We ran PET-OMat-S (machine-learned potential) on FeGe2 in No. 69 and found that its unit cell volume is 349.4 Å³ and its number of atoms in the cell is 24. We ran PBE+D3(BJ) on GaBNAs in No. 187 and found that its volume of the unit cell is 63.09 Å³ and its number of atoms in the cell is 4. When Sr2HfZrO6 in P21/c is calculated with MACE-MPA-0 (machine-learned potential), the unit cell volume is 282.5 Å³, the number of atoms in the cell is 20 and the volume per atom is 14.13 Å³. When Na2PdH3 in No. 71 is calculated with r²SCANh, the volume of the unit cell is 346.8 Å³ and the number of formula units Z is 4. When InGaAs2 in Pmc21 is calculated with r²SCAN+D3(BJ), the conventional cell volume is 201.0 Å³ and the number of atoms in the cell is 8. When YBiV2O8 in No. 119 is calculated with PET-OMAD-S (machine-learned potential), the cell volume V is 327.9 Å³ and the number of formula units Z is 2. When V3Cu3O8 in No. 166 is calculated with PBE+U, the cell volume V (hexagonal axes, Z = 3) is 457.4 Å³. When CaAu2F8 in No. 12 is calculated with r²SCAN+rVV10, the unit cell volume is 333.4 Å³ and the number of formula units Z is 2. We ran SevenNet-l3i5 (machine-learned potential) on InAgSe in No. 123 and found that its volume of the unit cell is 90.52 Å³ and its number of atoms in the cell is 3. When SrAl2 in No. 141 is calculated with r2SCAN meta-GGA, the unit cell volume is 330.2 Å³ and the number of atoms in the cell is 12. We ran r2SCAN meta-GGA on Mg3Pt2Si4 in C2/m and found that its volume of the conventional unit cell is 303.1 Å³ and its number of atoms in the cell is 18. When Y2CuSe in No. 63 is calculated with r²SCAN+rVV10, the unit-cell volume is 364.2 Å³ and the number of atoms in the cell is 16. We ran DFT (PBEsol) on ScPd2AgGa2 in No. 164 and found that its conventional cell volume is 95.82 Å³ and its number of formula units Z is 1. We ran r2SCAN meta-GGA on RhIrO4 in Cmmm and found that its conventional cell volume is 126.1 Å³ and its number of atoms in the cell is 12. We ran DFT (PBE) on ScNbSi2 in No. 26 and found that its volume of the conventional unit cell (Z = 2) is 131.2 Å³. We ran r²SCAN+rVV10 on C5H10Cl2CuN4 in No. 2 and found that its conventional cell volume (Z = 2) is 470.8 Å³. When ordered Mg0.2Hg0.4Zn0.4Te in No. 44 is calculated with PBEsol+D3(BJ)+U, the volume of the conventional unit cell (20 atoms) is 606.3 Å³ and the volume per atom is 30.31 Å³. We ran DFT-LDA on Zr2Ir in No. 140 and found that its unit cell volume (12 atoms) is 230.2 Å³. We ran DFT (PBEsol) on Zr2Ti2Ge3 in No. 12 and found that its unit-cell volume is 272.5 Å³, its number of atoms in the cell is 14 and its volume per atom is 19.47 Å³. We ran PET-MAD-S 1.6 (machine-learned potential) on Sc4AuCu3 in No. 123 and found that its volume of the unit cell is 141.7 Å³, its number of atoms in the cell is 8 and its volume per atom is 17.72 Å³. We ran PET-MAD-S 1.6 (machine-learned potential) on cubic CdO2 in Pa-3 and found that its cell volume is 149.5 Å³, its number of atoms in the cell is 12 and its volume per atom is 12.46 Å³. When MgCd3Te4 in No. 156 is calculated with DFT (PBE), the unit cell volume is 284.1 Å³ and the number of formula units Z is 1. We ran r²SCAN+rVV10 on Be3Sb2P4 in P-1 and found that its volume of the unit cell (Z = 8) is 1393 Å³. We ran r2SCAN meta-GGA on CsCl-type GdAg and found that its unit-cell volume (Z = 1) is 48.96 Å³ and its volume per atom is 24.48 Å³.